Q: What does r2SCAN+SOC give for trigonal Nb3TiC2P2 (P3m1, #156)?
A: The unit cell volume is 106.9 Å³, the number of atoms in the cell is 8 and the volume per atom is 13.37 Å³.

Q: What does r2SCAN+U+rVV10 give for monoclinic VNa2Cl5 (C2/m, #12)?
A: The unit cell volume (16 atoms) is 395.5 Å³.